* tetragonal GaAlN2 [I-42d]: r2SCAN+rVV10 total magnetic moment 0.00 μB/formula unit
* orthorhombic CsNaBe2O3 [Amm2]: r2SCAN+rVV10 total magnetic moment 0.00 μB/formula unit